Simulation summary

r²SCAN predicts that tetragonal La2AgAl7 [P-4m2] has a C11 of 120 GPa, a C12 of 39.4 GPa, a C13 of 57.4 GPa, a C33 of 138 GPa, a C44 of 46.4 GPa and a C66 of 48.0 GPa. r²SCAN gives Pd12AlBi3 [P4/mmm] a C_abs/V of a small sphere in water (400–700 nm) of 12 μm²/μm³ and a C_abs/V of a small sphere in water (700–1350 nm) of 3.3 μm²/μm³.